r2SCAN+U predicts that monoclinic SrPu4O12 (C2/m, monoclinic) has a ΔE_hull of 168 meV/atom and a mass density of 7.25 g/cm^3.
r²SCAN predicts that SrTi(BO3)2 (R-3) has a ΔE_hull of 8 meV/atom, a cohesive energy E_c of 6.64 eV per atom and a mass density of 3.73 g/cm^3.